rhombohedral AlInGa2O6 (space group R3) / DFT-PBEsol / cell volume V (hexagonal axes, 30 atoms): 304.7 Å³